DFT results

trigonal CdZnTe₂ (P3m1) by PET-OMAD-S (machine-learned potential) -> unit cell volume 373.0 Å³, number of formula units Z 3
Sc2HfN (C2/m) by DFT (r2SCAN) -> unit cell volume (144 atoms) 2503 Å³